According to r2SCAN+rVV10, BaMgPBr (P3m1, no. 156) has a theoretical density of 3.68 g cm⁻³, an energy relative to the most stable decomposition products of 176 meV atom⁻¹ and a cohesive energy of 3.76 eV atom⁻¹.
According to r²SCAN, the zirconium oxide ZrO2 (P42/nmc, no. 137) has a theoretical density of 6.05 g cm⁻³ and an energy relative to the most stable decomposition products of 27 meV atom⁻¹. In the lab, it shows a density of 6.1 g/cm³ (tetragonal, theoretical density).
According to r2SCAN+rVV10, the cesium silver oxide CsAg3O2 (P-3m1, no. 164) has a theoretical density of 5.80 g cm⁻³ and a cohesive energy of 3.11 eV atom⁻¹.
According to GGA-PBEsol, zinc blende AlP ((001)-plane biaxial strain: +2.4%) has a theoretical density of 2.305 g cm⁻³, an average nearest-neighbor distance of 2.386 angstrom, a shortest P–neighbor distance in the first coordination shell of 2.386 angstrom, a longest P–X distance (X = first-shell neighbor) of 2.386 angstrom and a strain perpendicular to the (001) plane of -2.556 %. Measurements on unstrained AlP (cubic, F-43m) find a density of 2.4 g/cm³ (300 K).
At the r²SCAN level, the cesium lithium aluminum fluoride Cs2LiAlF6 (P-3m1, no. 164) shows a theoretical density of 4.16 g cm⁻³, an energy relative to the most stable decomposition products of -16 meV atom⁻¹ and a cohesive energy of 4.64 eV atom⁻¹.
According to r²SCAN, Rb2O3(ClO4) (Amm2, no. 38) has a theoretical density of 3.07 g cm⁻³, an energy relative to the most stable decomposition products of 47 meV atom⁻¹ and a cohesive energy of 2.96 eV atom⁻¹.
According to r²SCAN, the palladium antimonide Pd3Sb (I4/mmm, no. 139) has a theoretical density of 11.26 g cm⁻³, an energy relative to the most stable decomposition products of 46 meV atom⁻¹, a cohesive energy of 4.09 eV atom⁻¹ and a DOS at E_F of 0.26 per eV per atom.
At the r2SCAN+U level, the magnesium manganese oxide MgMnO2 (R-3m, no. 166) shows a theoretical density of 4.55 g cm⁻³ and an energy relative to the most stable decomposition products of 18 meV atom⁻¹.
According to r2SCAN+rVV10, the cadmium manganese iodide CdMnI4 (I-4, no. 82) has a theoretical density of 4.73 g cm⁻³, an energy relative to the most stable decomposition products of 44 meV atom⁻¹ and a cohesive energy of 2.48 eV atom⁻¹.
At the r2SCAN+rVV10 level, AgInGeSe4 (I-4) shows a theoretical density of 5.56 g cm⁻³ and a cohesive energy of 3.37 eV atom⁻¹.
According to r2SCAN+rVV10, Cu4IBr2Cl (Pm, no. 6) has a theoretical density of 5.34 g cm⁻³ and a cohesive energy of 3.11 eV atom⁻¹.
According to r2SCAN+D4, Ag2PS3 (P312, no. 149) has a theoretical density of 4.46 g cm⁻³.